Calculated properties

Formula & Symmetry & Functional & Result \\
\hline
PbCd2Se2S2 & Fmm2 & DFT (r2SCAN) & cell volume V 807.9 Å³; number of atoms in the cell 28; volume per atom 28.85 Å³ \\
FeCoB2 & Pmn21 & MACE-MPA-0 (machine-learned potential) & unit cell volume 61.77 Å³; number of atoms in the cell 8; volume per atom 7.721 Å³ \\
Sn2BaO3 & Imma & DFT (PBEsol) & cell volume 507.6 Å³; number of atoms in the cell 24 \\
KSbO3 & R-3 & DFT (PBE) & unit cell volume (hexagonal axes) 483.5 Å³; number of atoms in the cell 30 \\